We ran r²SCAN with HSE06 band edges on F_Te in ordered CuAlTe0.5S1.5 (space group C2, no. 5) (in the growth that favours it most) and found that its formation energy with Fermi level at valence band top (charge +1) is 0.64 eV, its formation energy with Fermi level at valence band top (charge -1) is 4.18 eV, its formation energy with Fermi level at valence band top (charge -2) is 7.21 eV and its formation energy with Fermi level at valence band top (charge -3) is 9.64 eV.

We ran r²SCAN and PBEsol+U on MgMn2Se3 (space group Immm, no. 71) and found that its strongest infrared line is 145 cm-1, its strongest infrared line's intensity is 522 km/mol, its total infrared intensity is 2318 km/mol and its highest polar longitudinal frequency is 269 cm-1.

We ran r²SCAN+U on Ni3PdO6 (space group R3) (at 300 K) and found that its median free path (heat carriers) is 74 nm, its median speed (heat carriers) is 3.7 km/s and its median lifetime (heat carriers) is 16 ps.

When Fm-3m Al(110) on Ia-3 Mg3P2(110) is calculated with r²SCAN+rVV10 (remark: this method failed a lab check: work of separation), the work of separation is 1.02 J/m².

We ran WC on SrMgPd4Sn2 (space group R-3m, no. 166) (remark: doubtful: it includes the strain energy of another functional's geometry) and found that its formation energy is -0.70 eV/atom.

We ran r2SCAN on CaNi2Cu (space group R3m) and found that its quadrupole coupling size (Cu) is 29.6 MHz and its highest NQR line (Cu) is 14.8 MHz.

We ran r2SCAN on SrLaMgZn (space group F-43m, no. 216) and found that its absorption of a small sphere in water (400 to 700 nm) is 30 μm²/μm³ and its absorption of a small sphere in water (700 to 1350 nm) is 6.7 μm²/μm³.

When ScPt2Zn2 (space group P21/m) is calculated with r2SCAN, the interband ε2 (0.5 eV) is 64, the interband ε2 (0.75 eV) is 46, the interband ε2 (1 eV) is 34, the interband ε2 (1.25 eV) is 26, the interband ε2 (1.5 eV) is 21 and the interband ε2 (2 eV) is 16.

We ran r²SCAN+U on Sr2MnMoO6 (space group I4/m, no. 87) and found that its energy above hull is 0.0 meV/atom and its density is 5.47 g/cm³. In the lab, Sr2MnMoO6 ((NH4)3FeF6 type, Fm-3m) shows a density of 5.516 g/cm³ (X-ray density).

We ran r²SCAN with spin–orbit coupling on CuIn5Se4S4 (space group P-42m, no. 111) (remark: The undoped crystal's own electrons and holes change the coefficient by 10 μV/K or more up to 10¹⁹ per cm³ at 600 K and up to 10²⁰ at 900 K, and the second set's often at heavier doping and lower temperature too. Those values, of which some even have their sign reversed, hang on the gap, and on giving electrons and holes the same relaxation time. r2SCAN usually makes a gap too narrow. HSE06 gives these bands a gap of 1.34 eV; The holes are so heavy that they may hop rather than move in bands, which the calculation assumes) and found that its undoped Seebeck coefficient (600 K) is -444 μV/K and its undoped Seebeck coefficient (900 K) is -294 μV/K.

We ran r²SCAN with spin–orbit coupling on LaTeCl (space group P4/nmm, no. 129) (remark: The undoped crystal's own electrons and holes change the coefficient by 10 μV/K or more up to 10¹⁹ per cm³ at 900 K, and the second set's often at heavier doping and lower temperature too. Those values hang on the gap, and on giving electrons and holes the same relaxation time. r2SCAN usually makes a gap too narrow. HSE06 gives these bands a gap of 0.89 eV) and found that its undoped carriers of each sign (600 K) is 4.7e+16 per cm³ and its undoped carriers of each sign (900 K) is 8.9e+17 per cm³.

When the (100) surface of Y3Cu2 (space group Cmmm) (6.6 Å film) is calculated with LDA, the density of states within about 0.2 eV of the Fermi level is 1.420 states/eV per atom.